BiNiTaO6 [P42nm], at 600 K
functional: r2SCAN+U
frequency below which phonons contribute 50% of κ_L in 100 nm grains: 74 1/cm
frequency below which phonons contribute 90% of κ_L in 100 nm grains: 257 1/cm

Li2Mn(SO4)2 [P21/c], at 300 K
functional: r2SCAN+U
cubic anharmonic force as a percentage of the harmonic force at classical thermal displacements: 14

antimony(III) sulfide [#2], two-dimensional crystal, 1-layer-thick film
functional: r2SCAN+D3(BJ)
energy of cleavage: 0.30 J/m²

Br₆MnNa₂ [#14]
functional: r2SCAN+U+rVV10
effective mass of electrons along the crystallographic b axis: 1.6 m0
electron effective mass perpendicular to the ab plane: 1.7 m0
electron effective mass along a: 2.2 m0

Ce₂F₁₂Na₅ [#12]
functional: HSE06
theoretical E_g (direct): 0.20 eV

C₃NSe₄Y₈ [#166]
functional: r2SCAN
carbon electric field gradient (V_zz): 0.25 ×10²¹ V/m²
EFG asymmetry (C): 0.71
nitrogen electric field gradient (V_zz): 0.17 ×10²¹ V/m²
EFG asymmetry (N): 0.00
size of the N NMR quadrupolar coupling C_Q: 0.082 MHz
highest N NQR frequency: 0.062 MHz

MnPt5Ag2 [I4/mmm]
functional: r2SCAN
N(E_F) including spin-orbit coupling: 0.65 per eV per atom

Ba₂CaS₄Sr [#10]
functional: r2SCAN+rVV10
mean atomic volume: 28.7 Å³/atom

GaAl2Sb3 [Cc]
functional: r2SCAN+rVV10 and r2SCAN
valence-band Fröhlich constant: 0.107
polaronic binding energy of a hole: 3.7 meV
h⁺ polaron eff. mass: 0.34 m0
effective LO phonon energy ħω_LO: 34 meV

Ag2IrF6 [P42/mnm]
functional: r2SCAN shifted to the HSE06 gap
static refractive index n(0): 1.76
high-frequency relative permittivity: 3.11
n at 589 nm: 1.83
static electronic birefringence: 0.013
birefringence at 589 nm: 0.006
threshold energy for direct absorption of 1 per micrometer: 1.91 eV

CrMoZr [#74]
functional: r2SCAN with spin–orbit coupling
μ_orb of Cr (spins ∥ b): -0.033 μB
μ_orb of Cr (spins ∥ c): -0.030 μB

Ag₂CaLa [#225]
functional: r2SCAN
bulk modulus B: 50 GPa

SiV₅ [#65]
functional: r2SCAN
number of electrons in occupied 3d states per V atom: 4.0
E_F-referenced center of mass of the occupied V 3d partial DOS: -1.49 eV
number of electrons in occupied 3p states per Si atom: 3.2
E_F-referenced center of mass of the occupied Si 3p partial DOS: -3.68 eV

Er₃S₈ScTl₄ [#166]
functional: r2SCAN+rVV10
remark: 4f levels left out
energy above the ground-state hull: 6 meV atom⁻¹
ρ: 6.84 g/cm³
ΔH_f (incl. SOC): -1.666 eV/atom

Si₄N₂O₅ glass, H in an interstitial position (Hᵢ)
functional: HSE06
remark: this method failed its lab check in oxides; a learned potential made the glass; HSE06 spreads holes too much in silica; the carrier often lies away from the defect
σ[ε(+1/0)] over sites, level referenced to the VBM: 0.59 eV
σ[ε(0/-1)] over sites, level referenced to the VBM: 1.15 eV

HfS₂Se₂Sn [#2]
functional: MS-B86bl
density of states within about 0.4 eV of the Fermi energy: 0.152 states/eV per atom

amorphous Ta84Si16 oxide
functional: r2SCAN+rVV10
remark: a learned potential made the glass
harmonic lattice specific heat C_V at 500 K: 0.378 J/g·K
harmonic lattice specific heat C_V at 600 K: 0.393 J/g·K

InMn₄N₂Zn [#187]
functional: r2SCAN
highest spin moment in any atom-centred sphere: 3.33 μB
energy change from the most favourable altermagnetic order to the most favourable competing order: -95 meV per magnetic atom

Se-As-Ge glass (18 at.% As and 15 at.% Ge, balance Se)
functional: r2SCAN+rVV10
remark: a learned potential made the glass
mass density: 4.287 g/cm³
Young modulus: 14.224 GPa
mean coordination: 2.487
average bond length: 2.398 Å
formation energy: -0.112 eV/atom

CSi₃V₂Zr₃ [#193]
functional: PBEsol
G: 130 GPa
Young modulus: 316 GPa

CeNiZn₂ [#63]
functional: r2SCAN
total magnetic moment per atom: 0.00 μB per atom

Ag₂Cu₃Ga₈ [#10]
functional: r2SCAN
electronic DOS at the Fermi energy: 0.30 per eV per atom

Hf3Ir5 [Pbam]
functional: PBEsol
mean atomic volume: 16.1 Å³/atom

C28H18N6O10Zn2 [P-1]
functional: r2SCAN+rVV10
energy above the ground-state hull: 250 meV atom⁻¹
crystal binding energy relative to isolated atoms: 5.28 eV/atom
ρ: 1.93 g/cm³

Br₂ClTl₃ [#164]
functional: HSEsol+SOC
theoretical direct gap E_g,dir: 2.373 eV
Hill shear modulus: 7.23 GPa
polycrystalline Young's modulus (Hill): 19.50 GPa
stiffness matrix element C11: 31.30 GPa
stiffness matrix element C12: 14.14 GPa
stiffness matrix element C13: 19.32 GPa

F₆K₃Na₂Tl [#12]
functional: r2SCAN
sodium electric field gradient (V_zz): 0.53 ×10²¹ V/m²
EFG asymmetry (Na): 0.87
size of the Na NMR quadrupolar coupling C_Q: 1.33 MHz
highest Na NQR frequency: 0.745 MHz
thallium electric field gradient (V_zz): -7.77 ×10²¹ V/m²
EFG asymmetry (Tl): 0.63

thallium(I) dihydrogen phosphate [#14], (100) face, half a layer of H termination above O, from the bulk band edges
functional: HSE06
surface ionization potential: 7.84 eV

bismuth scandium oxide [#62]
functional: r2SCAN
effective LO phonon energy ħω_LO: 52 meV

P-4m2 AlGaAs2(100) [zincblende (110)] on P-4m2 InGaAs2(112) [zincblende (110)], fit 3
functional: r2SCAN+rVV10
work of separation per unit interface area: 1.73 J/m²
distance between the closest film and substrate atoms: 2.46 Å
potential energy step across the interfacial dipole layer: 0.05 eV

Gd2S3-type scandium(III) oxide, hole-type charge carriers
functional: HSE06 with spin–orbit coupling
S (900 K, doping 1e+18 cm⁻³): 779 μV K⁻¹
S (900 K, doping 1e+19 cm⁻³): 581 μV K⁻¹
S (900 K, doping 1e+20 cm⁻³): 383 μV K⁻¹
S (900 K, doping 1e+21 cm⁻³): 186 μV K⁻¹

C₈H₆O₄S₂W [#2]
functional: r2SCAN+rVV10
average electron effective mass: 6.10 m0

GaInS₃ [#36], Ga-on-In antisite (Ga_In), at the chemical potential limit most favorable to the defect
functional: r2SCAN+rVV10 with HSE06 band edges
energy of formation for net charge +4 with the electron chemical potential at the VBM: 0.38 eV
energy of formation for net charge +2 with the electron chemical potential at the VBM: 0.10 eV
energy of formation for net charge +1 with the electron chemical potential at the VBM: 0.15 eV
energy of formation for net charge 0 with the electron chemical potential at the VBM: 0.40 eV
energy of formation for net charge -1 with the electron chemical potential at the VBM: 3.31 eV
energy of formation for net charge -2 with the electron chemical potential at the VBM: 6.54 eV